DFT results

Calculations on PaPt2In (#194) with r²SCAN yield a cell volume (8 atoms) of 163.2 Å³.
With PET-OMat-S (machine-learned potential), we obtain for L10 NiCu a cell volume of 22.37 Å³, a number of formula units Z of 1 and a volume per atom of 11.19 Å³.
With r2SCAN+U, we obtain for EuVSi2O7 (#5) a cell volume (22 atoms) of 258.1 Å³ and a volume per atom of 11.73 Å³.
With r²SCAN, we obtain for Sc6Al4N3 (#12) a cell volume of 1211 Å³ and a number of formula units Z of 6.
With r²SCAN, we obtain for La4PdPt3Si4 (#5) a cell volume (24 atoms) of 534.3 Å³.
Calculations on MgHg4STe4 (#119) with HISS+SOC yield a cell volume of 642.6 Å³, a number of formula units Z of 2 and a volume per atom of 32.13 Å³.
With GGA-PBEsol, we obtain for KYTe2 (R-3m) a cell volume (hexagonal axes, 12 atoms) of 411.9 Å³ and a volume per atom of 34.33 Å³.
With r²SCAN, we obtain for Nb2OsAl3 (#194) a cell volume (Z = 2) of 186.1 Å³.
Calculations on Sr2TaSnO6 (#123) with MACE-MPA-0 (machine-learned potential) yield a cell volume of 138.8 Å³ and a number of formula units Z of 1.
With r²SCAN, we obtain for Ti3WN4 (#221) a cell volume of 76.96 Å³ and a number of atoms in the cell of 8.
With GGA-PBE, we obtain for Hf4W2BN (#164) a cell volume (8 atoms) of 128.8 Å³.
With GGA-PBEsol, we obtain for Ti3PtSi4 (#6) a cell volume (8 atoms) of 115.8 Å³.
Calculations on Ta63ReN64 (#139) with r²SCAN yield a cell volume of 2747 Å³ and a number of atoms in the cell of 256.
With r2SCAN+D3(BJ), we obtain for GaPSiS (#156) a cell volume of 84.13 Å³ and a number of formula units Z of 1.
Calculations on MgPbSn4Se6 (#10) with GGA-PBEsol yield a cell volume (Z = 1) of 310.2 Å³ and a volume per atom of 25.85 Å³.
With r²SCAN, we obtain for AlPOSe3 (P1) a cell volume of 145.8 Å³ and a number of atoms in the cell of 6.
With r²SCAN, we obtain for Pt2PdSi (Pnma) a cell volume of 235.7 Å³ and a number of formula units Z of 4.
Calculations on K2VNbO6 (#123) with GGA-PBEsol yield a cell volume (Z = 1) of 117.7 Å³.
With rigid-ion Morse (force field), we obtain for Ca2ZrSnO6 (#87) a cell volume (20 atoms) of 259.0 Å³.
Calculations on Ba3CaP2Cl2 (Cm) with r2SCAN+rVV10 yield a cell volume of 517.4 Å³ and a number of atoms in the cell of 16.
With GGA-PBEsol, we obtain for RuNiCu2Al4 (#47) a cell volume of 101.4 Å³ and a number of atoms in the cell of 8.
With GGA-PBEsol, we obtain for Hf2Zr3In (P4/mmm) a cell volume of 131.1 Å³ and a number of formula units Z of 1.
With r²SCAN, we obtain for ScZrSb (I4/mmm) a cell volume (Z = 4) of 276.7 Å³.
With r²SCAN, we obtain for LiAg2AlF6 (#225) a cell volume (Z = 4) of 442.8 Å³.